Formula & Space group & Case & Theory & Phonon-limited resistivity at 77 K from the Ziman formula (r2SCAN, including any spin-orbit correction) [micro-ohm cm] \\
\hline
tetragonal HfPd₅Al₂ & No. 139 & spin-orbit: if heavy & the Boltzmann equation for a metal (r2SCAN, scaled by Ziman's formula, with PBEsol's spin-orbit correction) & 3.09 \\